## Bi2InRhO6 (space group P21/c)
r2SCAN + spin-orbit coupling results
spin splitting ΔE$_{VB}$: 0.00 meV
linear-in-k valence-band spin-splitting parameter: 0.00 eV Å
SOC-induced conduction-band spin splitting: 0.00 meV
k-linear conduction-band spin-splitting coefficient: 0.00 eV Å